DFT results

Formula	Symmetry	Theory	Result
HgZnTe2	I-42d	HSE06+D3	volume of the conventional unit cell 484.2 Å³; number of atoms in the cell 16
L21-TiNi2Al	-	r2SCAN	unit cell volume (Z = 4) 199.9 Å³; volume per atom 12.49 Å³
Y16HfZr15O56	R-3m	r2SCAN	cell volume (hexagonal axes, 264 atoms) 3464 Å³
SrIr2Si2	I4/mmm	r2SCAN	unit cell volume (10 atoms) 178.3 Å³
copper(II) metavanadate	P-1	r²SCAN+U	unit cell volume (9 atoms) 110.6 Å³
rock salt lead monoselenide	-	PET-MAD-S 1.6 (machine-learned potential)	volume of the conventional unit cell (Z = 4) 236.7 Å³
PdGe2Te4	R-3m	r2SCAN	unit cell volume (hexagonal axes, 42 atoms) 1137 Å³; volume per atom 27.06 Å³
Ga2AlAsSe2S	Cm	r2SCAN	cell volume (14 atoms) 336.7 Å³
TiBiFe2O6	R3	CHGNet 0.3.0 (machine-learned potential)	unit-cell volume (hexagonal axes) 364.2 Å³; number of atoms in the cell 30
TcBr4	Pbca	r²SCAN+rVV10	conventional cell volume (Z = 8) 1149 Å³; volume per atom 28.72 Å³
MgHfN2	P3m1	vdW-DF-C09	cell volume (4 atoms) 49.87 Å³
Cs2PdAuF6	Fm-3m	PET-MAD-S 1.6 (machine-learned potential)	volume of the unit cell (40 atoms) 706.1 Å³